Calculated properties

According to WC, Ag2InGaTe4 (I-42m, no. 121) has a unit cell volume of 500.5 Å³ and a number of formula units Z of 2.
At the r2SCAN+rVV10 level, In4Bi5 (C2/m) shows a unit cell volume (Z = 2) of 554.2 Å³.
According to SCAN, zirconium monogermanide (ZrGe) (Fm-3m, no. 225) has a unit cell volume of 160.9 Å³ and a number of atoms in the cell of 8.
At the DFT-r2SCAN level, PrSeS (P21/c, no. 14) shows a unit cell volume (12 atoms) of 291.8 Å³.
At the DFT-r2SCAN level, MnAlSi (I4mm, no. 107) shows a unit cell volume of 71.17 Å³ and a number of atoms in the cell of 6.
According to HISS, In2Ga3P3Te3 (Pmm2, no. 25) has a unit cell volume of 290.2 Å³ and a number of formula units Z of 1.
At the vdW-DF-cx level, HfSb (Cmcm, no. 63) shows a unit cell volume of 536.4 Å³ and a number of formula units Z of 12.
At the vdW-DF-cx level, zinc-blende beryllium telluride shows a unit cell volume (Z = 4) of 179.4 Å³.
According to r2SCAN+rVV10, potassium lanthanum sulfide (KLaS2) (R-3m, no. 166) has a unit cell volume (hexagonal axes) of 343.8 Å³, a number of formula units Z of 3 and a volume per atom of 28.65 Å³.
At the DFT-PBEsol level, BaPb3 (Pm-3m, no. 221) shows a unit cell volume (Z = 1) of 126.8 Å³.
According to PET-OMAD-S (machine-learned potential), MoTaV2Ge2 (P4mm, no. 99) has a unit cell volume of 87.32 Å³ and a number of formula units Z of 1.
At the DFT-r2SCAN level, BaWF8 (Pmma, no. 51) shows a unit cell volume (Z = 2) of 263.6 Å³.
At the DFT-r2SCAN level, Na2CdSn (F-43m, no. 216) shows a unit cell volume of 379.8 Å³ and a number of formula units Z of 4.
According to r2SCAN+U+rVV10, Ruddlesden–Popper Sr2FeO3F has a unit cell volume (14 atoms) of 194.2 Å³.
According to r2SCAN+rVV10, CsThAu4 (P6/mmm) has a unit cell volume of 169.5 Å³ and a number of atoms in the cell of 6.
According to DFT-r2SCAN, Ge4RuP4 (P1, no. 1) has a unit cell volume (Z = 1) of 163.3 Å³.
According to DFT-PBEsol, Pt3NiAl4 (P4/mmm) has a unit cell volume (Z = 1) of 109.7 Å³.
According to DFT-PBEsol, Ca4P2ClBr (P2/m, no. 10) has a unit cell volume of 203.2 Å³ and a number of formula units Z of 1.
At the DFT-PBEsol level, Zn4Se3S (P-43m) shows a unit cell volume of 172.7 Å³ and a number of atoms in the cell of 8.
At the DFT-PBEsol level, LaNiGe (I41md) shows a unit cell volume (Z = 4) of 245.1 Å³.
According to rev-vdW-DF2, MnGe2F6 (P-1, no. 2) has a unit cell volume (9 atoms) of 148.3 Å³.
According to SCAN, LiCa4B3N6 (Im-3m) has a unit cell volume (Z = 2) of 353.6 Å³.
According to DFT-r2SCAN, ThAl4C4 (P-3m1, no. 164) has a unit cell volume of 118.7 Å³ and a number of atoms in the cell of 9.
According to LC-ωPBE, LiCuAl2Se4 (I-4, no. 82) has a unit cell volume of 347.3 Å³, a number of atoms in the cell of 16 and a volume per atom of 21.71 Å³.